DFT results

C5HN7 (P21/c)
functional: r²SCAN+rVV10
distance to the next valence band: 0.00 eV